CuNb2 in P4/nmm, No. 129 / HSEsol / unit-cell volume (Z = 2): 94.00 Å³
BCeIr3 in Pm-3m, No. 221 / r2SCAN / unit-cell volume: 76.57 Å³ / number of formula units Z: 1 / volume per atom: 15.31 Å³